Calculated properties

According to r²SCAN, the 189Os Mössbauer spectrum of BaOsF6 (R-3) has an Os Mössbauer isomer shift with respect to the ¹⁸⁹Ir source of 1.47 mm/s.